formula & space group & case & theory & remark & result \\
\hline
BaRh$_{3}$Zn$_{2}$ & P6/mmm & -1.2% biaxial strain parallel to (0001) & PBEsol & doubtful: the average over energy may be far from the value at the Fermi level itself, and can even change the other way & D(E) averaged from about 0.2 eV below to about 0.2 eV above E$_{F}$ 1.148 states/eV per atom \\
LuSbO$_{4}$ & I4$_{1}$/a & - & r2SCAN & - & mean atomic volume 12.1 Å3/atom \\
LuMg3Rh4 & R-3m & - & r2SCAN & - & plasma frequency ω$_{p}$ 5.52 eV; Fermi velocity v$_{F}$ (rms) 6.40 ×10⁵ m/s; bulk resistivity × electron mean free path 10.7 ×10⁻¹⁶ Ω m²; minimum plasma energy ħω_p 5.22 eV; ħω_p (max) 5.66 eV; resistivity–mean free path product along the best axis 10.3 ×10⁻¹⁶ Ω m² \\
V$_{2}$Mo$_{2}$O$_{11}$ & R$\bar{3}$m & - & HSE06 & - & calculated lowest direct bandgap 1.76 eV; calculated E$_{gap}$ with SO coupling 1.74 eV \\
Ti$_{3}$Pd$_{5}$ & P4/mmm & $\mathrm{Hf_{Pd}}$ center (next to 9 Pd and 5 Ti), 1 of 20 replaced & HSE06 & - & D(E) averaged from about 0.4 eV below to about 0.4 eV above E$_{F}$ 0.529 states/eV per atom \\
Cs$_{4}$MnAs$_{2}$S$_{8}$ & P$\bar{1}$ & ($\bar{1}$11)-oriented surface, top layer S, then 2 Cs, from the bulk band edges & HSE06 & - & surface electron affinity 2.14 eV \\
Ni2Zn5 & P4/mbm & - & r2SCAN & metallic, and in good metals electrons carry most of the heat & bulk-to-shear modulus ratio 2.81; speed of longitudinal sound waves 4.82 km/s; transverse acoustic velocity 2.37 km/s; mean acoustic wave velocity 2.66 km/s; Debye characteristic temperature 336 K; κ$_{ph}$,min 0.96 W/mK \\
PtC$_{4}$O$_{2}$N$_{2}$H$_{10}$Cl$_{2}$ & P$\bar{1}$ & - & r2SCAN+rVV10 & - & rigidity modulus 7.4 GPa; Young's modulus (Y) 19.0 GPa; Poisson's ratio 0.29; mass density 2.94 g/cm3; bulk modulus −V(∂P/∂V) 14.1 GPa; A^U 2.4 \\
ScAl$_{4}$Sb$_{3}$P$_{2}$ & P1 & - & LDA & - & CBM effective mass 0.54 mₑ \\
MgGaAlTe$_{3}$Se & P1 & - & r2SCAN+rVV10 & - & K$_{0}$ 34 GPa \\
BaY2Ni4Ga2 & C2/m & - & r2SCAN & - & C$_{46}$ 9.6 GPa \\
Hg4Te3Se & Pmn21 & (010) surface, ending in Hg over HgTeSe & r2SCAN+rVV10 & - & outward displacement of the outermost Hg atoms relative to the slab centre -0.78 Å \\
FeAsP & P2$_{1}$/c & - & r2SCAN & - & formation energy -0.27 eV per atom \\
Au$_{8}$ZnGe$_{2}$ & C2/m & - & r2SCAN & - & ratio of absorption cross-section to particle volume for a small sphere suspended in water at wavelengths of 400 to 700 nm 17 μm²/μm³; ratio of absorption cross-section to particle volume for a small sphere suspended in water at wavelengths of 700 to 1350 nm 2.7 μm²/μm³ \\
POF & Pna2$_{1}$ & - & r2SCAN+rVV10 & - & electron DOS mass m$_{de}$ 1.2 mₑ; conduction band effective density of states N$_{c}$ at 300 K 3.4e+19 cm⁻³; energy separation between the two lowest conduction bands 0.22 eV; hole effective mass 1.1 mₑ; DOS effective mass m*$_{DOS}$ (holes) 1.6 mₑ; valence-band effective DOS at 300 K 4.9e+19 cm⁻³ \\
CrAt2 & C2/m & - & r2SCAN+rVV10 & - & mean atomic volume 36.1 Å3/atom \\